Simulation summary

C7H7KO6S (0 0 1) (P-1), top layer 2 O, then K, from the bulk band edges | r²SCAN+rVV10 | conduction band minimum below the vacuum level: 2.83 eV
C14H12CdN8S2 (0 1 0) (P-1), top layer H, then H and C, from the bulk band edges | r²SCAN+rVV10 | conduction band minimum below the vacuum level: 3.75 eV
Ba8Ni6N7 (C2/c), (11-1) surface, ending in half a plane of Ba over BaNi and N, from the bulk band edges | HSE06 hybrid DFT | conduction band minimum below the vacuum level: 2.04 eV
Ga3AlP2Sb2 (P3m1), (11-20) surface, 10.2 Å film | rMS-RPBEl | conduction band minimum below the vacuum level: 3.75 eV
calcium pyrovanadate (Ca2V2O7) (P-1), (1 0 0)-oriented surface, top layer O, then O and O, from the bulk band edges | r2SCAN meta-GGA | conduction band minimum below the vacuum level: 4.17 eV
pyrochlore Y2Ti2O7 (Fd-3m), (100) surface, ending in half a plane of Y2Ti2 over O, from the bulk band edges | r2SCAN meta-GGA | conduction band minimum below the vacuum level: 3.41 eV
Sr6YFeB6O18 (11-20) (R-3), top layer SrO, then Sr, from the bulk band edges | r²SCAN+U | conduction band minimum below the vacuum level: 1.44 eV
ordered W0.5Mo0.5S1.5Se0.5, freestanding sheet | optB86b-vdW (remark: doubtful) | conduction band minimum below the vacuum level: 4.36 eV